At the rVV10 level, KLaS₂ (potassium lanthanum sulfide) in #166 shows a mh* (harmonic average over directions) of 0.768 m_e.

At the DFT (PBEsol) level, Al₂GaN₃ in #139 (-0.75% equibiaxial strain in (100)) shows a mh* (harmonic average over directions) of 0.720 m_e, a G_Hill of 203.9 GPa, a VRH Young's modulus of 487.6 GPa, a total energy per atom referenced to zero strain of 2.145 meV per atom and a mean biaxial stress (tension positive) of -4.867 GPa.

According to DFT (PBEsol), CaMg2P2 in P-3m1 has a mh* (harmonic average over directions) of 0.328 m_e, a G_Hill of 43.51 GPa, a VRH Young's modulus of 105.2 GPa, an elastic stiffness constant C11 of 122.2 GPa and an elastic stiffness constant C12 of 40.75 GPa.

At the DFT (PBE) level, marcasite-type OsAs₂ shows a mh* (harmonic average over directions) of 1.098 m_e.

According to DFT (PBE), AlBN₂ in #115 ([001]–[100] shear strain: +3%) has a mh* (harmonic average over directions) of 1.357 m_e.

According to DFT-LDA, TiO₂ (titanium dioxide) in #137 (P = 8 GPa) (remark: doubtful) has a mh* (harmonic average over directions) of 1.049 m_e. In the lab, TiO2 (anatase, I41/amd) at ambient pressure shows a hole mass of 0.8 m_e.

According to DFT (PBE), cristobalite-like germanium diselenide in #122 (remark: doubtful) has a mh* (harmonic average over directions) of 0.480 m_e.

According to optB88-vdW, cubic boron phosphide ([110]–[001] shear strain: +3.38%) has a mh* (harmonic average over directions) of 0.308 m_e, a total energy per atom referenced to zero strain of 7.620 meV per atom and a shear component of the stress tensor of 5.971 GPa.

According to DFT-LDA, ordered Sc₀.₅In₀.₅N in #122 has a mh* (harmonic average over directions) of 1.608 m_e.

According to DFT-LDA, AlB3N2P2 in P3m1 has a mh* (harmonic average over directions) of 0.399 m_e.

According to r2SCAN meta-GGA, Ga₂S₃ (gallium(III) sulfide) in #167 has a mh* (harmonic average over directions) of 0.575 m_e.

At the DFT-LDA level, α-beryllium chloride shows a mh* (harmonic average over directions) of 2.920 m_e.

At the AM05 level, CuAu-ordered GaAlAs2 in P-4m2 (-0.8% uniaxial strain along [001]) shows a mh* (harmonic average over directions) of 0.161 m_e, a total energy per atom referenced to zero strain of 0.361 meV per atom and a tension-positive uniaxial stress of -0.597 GPa.

According to MS2, Na3RbF4 in Imma (Imma order with 50% unlike pairs) (remark: doubtful) has a mh* (harmonic average over directions) of 1.908 m_e.

At the GLLB-SC level, PdK₂C₂ in #164 (uniaxially strained by +0.5% along [0001]) (remark: doubtful) shows a mh* (harmonic average over directions) of 0.779 m_e.

According to DFT (PBE), Pb3ZrTi2O9 in P4mm (-1% biaxial strain in the (001) plane) has a mh* (harmonic average over directions) of 0.496 m_e.

At the r2SCAN meta-GGA level, cristobalite-type boron arsenate (remark: doubtful) shows a mh* (harmonic average over directions) of 2.132 m_e.

At the PBE+D3(BJ) level, 2H-aluminum nitride (-2% equibiaxial strain in (0001)) shows a mh* (harmonic average over directions) of 0.883 m_e, a total energy per atom referenced to zero strain of 12.72 meV per atom and a mean biaxial stress (tension positive) of -9.986 GPa.

According to DFT (PBE), zinc-blende CdSe in F-43m (+0.5% biaxial strain in the (001) plane) has a mh* (harmonic average over directions) of 0.155 m_e, a total energy per atom referenced to zero strain of 0.176 meV per atom and a mean biaxial stress (tension positive) of 0.187 GPa. Experiment gives unstrained CdSe (P63mc) a hole mass of 0.6 m_e (density-of-states).

At the DFT (PBEsol) level, ScAlN2 in R-3m shows a mh* (harmonic average over directions) of 0.471 m_e.

According to DFT (PBEsol), TiSiC₂ in #160 has a mh* (harmonic average over directions) of 1.372 m_e, a G_Hill of 67.74 GPa, a VRH Young's modulus of 181.7 GPa, an elastic stiffness constant C11 of 353.5 GPa and an elastic stiffness constant C12 of 112.8 GPa.

At the WC level, LiBGeO₄ in #82 (remark: doubtful) shows a mh* (harmonic average over directions) of 3.917 m_e.

According to DFT (PBEsol), YRbTe₂ in #166 has a mh* (harmonic average over directions) of 0.317 m_e, a G_Hill of 17.83 GPa, a VRH Young's modulus of 44.64 GPa, an elastic stiffness constant C11 of 55.49 GPa and an elastic stiffness constant C12 of 15.50 GPa.

At the DFT (PBE) level, ScAlP2 in P-4m2 shows a mh* (harmonic average over directions) of 0.950 m_e.

According to DFT-LDA, Cs2CdClF3 in Immm has a mh* (harmonic average over directions) of 0.892 m_e.

At the optB88-vdW level, chalcopyrite lithium gallium telluride (P = 1 GPa) shows a mh* (harmonic average over directions) of 0.314 m_e.

According to DFT (PBEsol), TlCl in Fm-3m has a mh* (harmonic average over directions) of 0.411 m_e. When TlCl (CsCl structure, Pm-3m) is measured, the hole mass is 0.98 m_e (along perpendicular, polaron mass, X point).

At the DFT (PBE) level, Cs2InBiBrCl5 in I4mm (-1.5% uniaxial strain along [001]) shows a mh* (harmonic average over directions) of 0.167 m_e, a total energy per atom referenced to zero strain of 0.895 meV per atom and a tension-positive uniaxial stress of -0.450 GPa.

At the DFT (PBEsol) level, Al₃AsSb₂ in #156 shows a mh* (harmonic average over directions) of 0.182 m_e, a G_Hill of 31.17 GPa, a VRH Young's modulus of 79.33 GPa, an elastic stiffness constant C11 of 104.3 GPa and an elastic stiffness constant C12 of 36.54 GPa.

At the MS2 level, ordered In₀.₅Al₀.₅N in #160 (in the InGaN₂ lattice) shows a mh* (harmonic average over directions) of 0.306 m_e.

According to revPBE, Cd2Zn3Se2Te3 in Cm has a mh* (harmonic average over directions) of 0.193 m_e.

At the r2SCAN meta-GGA level, hexagonal lanthanum oxysulfide in #164 (+4.5% equibiaxial strain in (0001)) (remark: doubtful) shows a mh* (harmonic average over directions) of 2.045 m_e.